DFT results

When hexagonal Ca₂RhIn₃ in P6₃/mmc is calculated with DFT-r2SCAN, the shear modulus G is 37.8 GPa, the E is 95.2 GPa, the Poisson's ratio (μ) is 0.26, the density is 6.27 g/cm³, the bulk modulus under hydrostatic loading is 65.2 GPa and the elastic anisotropy (universal index) is 0.16. We ran DFT-r2SCAN on hexagonal Mg₄NiPtIn₂ in P-6m2 and found that its shear modulus G is 33.6 GPa, its E is 88.5 GPa, its Poisson's ratio (μ) is 0.32, its density is 6.33 g/cm³, its bulk modulus under hydrostatic loading is 78.2 GPa and its elastic anisotropy (universal index) is 0.39. We ran DFT-r2SCAN on tetragonal VW₄Si₃ in I4/mcm and found that its shear modulus G is 144 GPa, its E is 368 GPa, its Poisson's ratio (μ) is 0.28, its density is 13 g/cm³, its bulk modulus under hydrostatic loading is 276 GPa and its elastic anisotropy (universal index) is 0.03. We ran r²SCAN+rVV10 on monoclinic C₈H₇BrO in Cc and found that its shear modulus G is 4.6 GPa, its E is 12.2 GPa, its Poisson's ratio (μ) is 0.33, its density is 1.85 g/cm³, its bulk modulus under hydrostatic loading is 11.5 GPa and its elastic anisotropy (universal index) is 2.9. When C22H16Cd2N6O8 in P-1 is calculated with r²SCAN+rVV10, the shear modulus G is 10.6 GPa, the E is 27.3 GPa, the Poisson's ratio (μ) is 0.29, the density is 2.14 g/cm³, the bulk modulus under hydrostatic loading is 16.7 GPa and the elastic anisotropy (universal index) is 4.4. When tetragonal Ca₈SnBi₅ in I-4 is calculated with r²SCAN+rVV10, the shear modulus G is 20.7 GPa, the E is 52.3 GPa, the Poisson's ratio (μ) is 0.27, the density is 5.57 g/cm³, the bulk modulus under hydrostatic loading is 37.1 GPa and the elastic anisotropy (universal index) is 0.48. When monoclinic ZnAs₂ in P2₁/c is calculated with DFT-r2SCAN, the shear modulus G is 35 GPa and the E is 89 GPa. When trigonal BaCaPt₂Sn₂ in P-3m1 is calculated with DFT-r2SCAN, the shear modulus G is 27.5 GPa, the E is 72.3 GPa, the Poisson's ratio (μ) is 0.31, the density is 8.63 g/cm³, the bulk modulus under hydrostatic loading is 60.6 GPa and the elastic anisotropy (universal index) is 0.74. We ran DFT-r2SCAN on trigonal Mn₂Co₃Al in P-3m1 and found that its shear modulus G is 117 GPa and its E is 294 GPa. When tetragonal Mg₆MnVO₈ in P4/mmm is calculated with r²SCAN+U, the shear modulus G is 119 GPa, the E is 288 GPa, the Poisson's ratio (μ) is 0.21, the density is 4.08 g/cm³, the bulk modulus under hydrostatic loading is 168 GPa and the elastic anisotropy (universal index) is 0.03. When La9MgIn2 in P4/mmm is calculated with DFT-r2SCAN, the shear modulus G is 21.0 GPa, the E is 52.1 GPa, the Poisson's ratio (μ) is 0.24, the density is 6.28 g/cm³, the bulk modulus under hydrostatic loading is 33.7 GPa and the elastic anisotropy (universal index) is 0.15. When monoclinic Ca₆Se₅ in C2/m is calculated with r²SCAN+rVV10, the shear modulus G is 31.9 GPa, the E is 77.6 GPa, the Poisson's ratio (μ) is 0.22, the density is 3.47 g/cm³, the bulk modulus under hydrostatic loading is 45.9 GPa and the elastic anisotropy (universal index) is 0.22. When triclinic C₁₀H₁₀N₄ in P-1 is calculated with r²SCAN+rVV10, the shear modulus G is 6.6 GPa, the E is 17.0 GPa, the Poisson's ratio (μ) is 0.29, the density is 1.45 g/cm³, the bulk modulus under hydrostatic loading is 12.6 GPa and the elastic anisotropy (universal index) is 5.0. We ran DFT-r2SCAN on rhombohedral Pr₄Si₃S₁₂ in R3c and found that its shear modulus G is 20.4 GPa, its E is 54.9 GPa, its Poisson's ratio (μ) is 0.34, its density is 3.98 g/cm³, its bulk modulus under hydrostatic loading is 58.6 GPa and its elastic anisotropy (universal index) is 0.88. Measurements on Pr4Si3S12 (R3c) find a density of 4.21 g/cm³ (rhombohedral, calculated from X-ray cell). When tetragonal CaAg₄Al₈Si in P4mm is calculated with DFT-r2SCAN, the shear modulus G is 35.8 GPa, the E is 94.3 GPa, the Poisson's ratio (μ) is 0.32, the density is 4.50 g/cm³, the bulk modulus under hydrostatic loading is 86.3 GPa and the elastic anisotropy (universal index) is 0.38. When rhombohedral La₂Ru₃Zn in R-3m is calculated with DFT-r2SCAN, the shear modulus G is 20.3 GPa, the E is 57.7 GPa, the Poisson's ratio (μ) is 0.42, the density is 9.43 g/cm³, the bulk modulus under hydrostatic loading is 121 GPa and the elastic anisotropy (universal index) is 1.8.